Calculated properties

| crystal | space group | case | theory | superconducting critical temperature T_c with 0.1 added electrons per atom in r2SCAN [K] | r2SCAN-based critical temperature for superconductivity in anisotropic theory under n-type doping of 0.1 electrons per atom [K] | electron-phonon coupling strength calculated with r2SCAN for 0.1 added electrons per atom | logarithmic average phonon frequency ω_log at a doping of 0.1 electrons per atom in r2SCAN [meV] |
|---|---|---|---|---|---|---|---|
| Pb2HfO6 | Pnnm | carriers: electrons, per-atom: 0.1 | r2SCAN | 16.9 | 16.1 | 1.40 | 11.8 |